When TiCoAl5 in P4/mmm, No. 123 is calculated with EAM (force field) (remark: doubtful: it relaxed to a cell whose proportions differ from the given one's by over 8%), the lowest zone-center optical phonon frequency (negative if imaginary) is 96.13 cm-1. When Pnma CaSc2O4(001) on P-3m1 ZrSe2(0001) is calculated with r2SCAN+rVV10 with HSE06 band edges, the valence band discontinuity ΔE_v (positive if higher in CaSc2O4) is -0.934 eV and the conduction band discontinuity ΔE_c (positive if higher in CaSc2O4) is 3.42 eV. When CaLaY2Te4 in P2/m, No. 10 is calculated with r2SCAN+rVV10, the formation energy per atom is -1.7 eV/atom. We ran DFT (r2SCAN) on In4SiO8 in C2/m and found that its net magnetization is 0.0 μ_B/atom. We ran DFT (r2SCAN) on LaSc in Cmcm, No. 63 and found that its net magnetization is 0.0 μ_B/atom. When TlRuOCl4 in C2/m is calculated with r2SCAN+rVV10, the calculated E_gap is 0.0 eV. When Sb2Si3S9 in P6_3/m, No. 176 ((0001) biaxial strain, ε_∥ = +2%, ε_⊥ = 0) is calculated with r2SCAN+D3(BJ), the CBM effective mass is 0.81 mₑ. When a Rh atom occupying a Co lattice site in TaCo3 in P6_3/mmc, No. 194 (substitution level 1/18) is calculated with hybrid DFT (HSE06) (remark: doubtful: it includes the strain energy of another functional's geometry), the substitution energy is -1.1 eV.